PET-OMat-S+D3(BJ) (machine-learned potential) predicts that BN in F-43m has a cell volume of 46.83 Å³ and a number of formula units Z of 4.